Calculated properties

Within r2SCAN, Sr3AgZn3 (C2/m) is found to have a volume of 28.4 Å³/atom.

Be4CdTe5 (I-4m2) (+1.6% [001] uniaxial strain, lateral dimensions fixed) was studied in GFN1-xTB (tight binding), where its lowest optical phonon at the zone centre (negative if imaginary) equals 48.17 cm⁻¹.

L12 Ni3Cu (temp. 300 K) was studied in r2SCAN, where its cubic forces at classical thermal displacements percent of harmonic equals 16, its four phonon percent of heat carrying phonons scattering equals 14 and its tunnelling percent of conductivity equals 1.

Rb4SSe (P4/mmm) was studied in PET-MAD-S 1.6+D3(BJ) (machine-learned potential), where its lowest optical phonon at the zone centre (negative if imaginary) equals 53.78 cm⁻¹.